DFT results

beryllium sulfide (110) [F-43m] grown on aluminum arsenate (10-12) [P3_121], lattice match 2 was studied in r2SCAN+rVV10, where its shortest interfacial contact distance equals 1.55 Å.

dititanium carbide (111) [Fd-3m] grown on LiC(112) [Immm] was studied in r2SCAN+rVV10, where its shortest interfacial contact distance equals 2.09 Å and its interface dipole potential equals 1.96 eV.

niobium diarsenide (10-1) [C2/m] grown on calcium telluride (100) [Fm-3m] was studied in r2SCAN+rVV10, where its shortest interfacial contact distance equals 2.91 Å and its interface dipole potential equals 0.717 eV.

Within r2SCAN+rVV10, titanium aluminide (001) [P4/mmm] grown on iron diselenide (101) [Pnnm] is found to have a shortest interfacial contact distance of 2.39 Å and an interface dipole potential of 0.09 eV.

tantalum nitride (10-11) [P-62m] grown on lithium telluride (111) [Fm-3m] was studied in r2SCAN+rVV10, where its shortest interfacial contact distance equals 1.96 Å and its interface dipole potential equals 1.31 eV.

Ia-3d Y3Al5O12(110) on F-43m AlSb(110) was studied in r2SCAN+rVV10, where its shortest interfacial contact distance equals 1.76 Å.

Within r2SCAN+rVV10, trinickel phosphide (100) [I-4] grown on bismuth oxychloride (001) [P4/nmm] is found to have a shortest interfacial contact distance of 2.19 Å and an interface dipole potential of 0.186 eV.

P42/mnm MoO2(101) on R3m GeTe(11-20) was studied in r2SCAN+rVV10, where its shortest interfacial contact distance equals 1.93 Å.